First-principles data

r2SCAN meta-GGA predicts that AsPd5Y (P4/mmm) has a λe-ph of 0.21, a relative contribution of the three lowest phonon branches to λ of 35 %, a Tc of 0.00 K, an anisotropic superconducting transition temperature of 0.00 K, an electronic specific heat coefficient γ including electron-phonon enhancement of 5.8 mJ/(K² mol of formula units) and a N_↑(EF) + N_↓(EF) of 0.29 per eV per atom. r2SCAN meta-GGA gives Ce2CsNiS5 (Immm) a volume of 24.3 Å3/atom. r2SCAN+U gives Rb3La2PuO6 (C2/m) an electric field gradient Vzz at La of 20.1 ×10²¹ V/m², an electric field gradient asymmetry η at the lanthanum nucleus of 0.03, a magnitude of e²qQ/h at the La site of 100 MHz and a highest nuclear quadrupole resonance frequency of lanthanum of 21.5 MHz. r2SCAN meta-GGA predicts that Li5TcO5 (C2/m) has an effective mass of electrons at an angle of 8° to the crystallographic c axis of 1.1 m₀, a conduction-band effective mass 8° off the bc-plane normal of 3.5 m₀ and a conduction-band effective mass along b of 6.2 m₀.